crystal, space group, functional, result
VCr3Ni3, Cm, r2SCAN, unit cell volume (140 atoms) 1655 Å³; volume per atom 11.82 Å³
AlB5N3P3, P3m1, GFN1-xTB (tight binding), unit cell volume (12 atoms) 117.1 Å³
rock-salt AgBr, Fm-3m, optB88-vdW, unit cell volume (Z = 4) 198.2 Å³
MgPt6Ga, P4/mmm, HSE03+SOC, unit cell volume (8 atoms) 119.6 Å³
KTe4, P21/c, r2SCAN, unit cell volume 783.0 Å³; number of atoms in the cell 20
HfCdNAs, R-3m, r2SCAN, "unit cell volume (hexagonal axes, Z = 6) 433.3 Å³; volume per atom 18.05 Å³"
CdIn2GeO6, P-6m2, PET-OMat-S (machine-learned potential), unit cell volume 136.9 Å³; number of formula units Z 1; volume per atom 13.69 Å³
SnPb4Se5, R-3m, PET-MAD-S 1.6 (machine-learned potential), "unit cell volume (hexagonal axes, Z = 3) 876.0 Å³"
Ba2ZrSnO6, Fm-3m, r2SCAN, unit cell volume (40 atoms) 579.5 Å³
Cs2NaAlF6, Fm-3m, r2SCAN, unit cell volume 633.1 Å³; number of formula units Z 4
SnSb2Se2Te2, R3m, rVV10, "unit cell volume (hexagonal axes, Z = 3) 657.7 Å³"
Sn2Ge2STe3, R3m, r2SCAN, unit cell volume (hexagonal axes) 688.5 Å³; number of formula units Z 3
K2SnF6, Fm-3m, LDA, unit cell volume (36 atoms) 538.0 Å³
GaAl3BAs5, R3m, PBEsol, unit cell volume (hexagonal axes) 629.8 Å³; number of formula units Z 3; volume per atom 20.99 Å³
In2TeMoO8, Cmmm, MACE-MPA-0 (machine-learned potential), unit cell volume (Z = 2) 309.1 Å³; volume per atom 12.88 Å³
Si4CN4, Pna21, r2SCAN, unit cell volume 382.0 Å³; number of formula units Z 4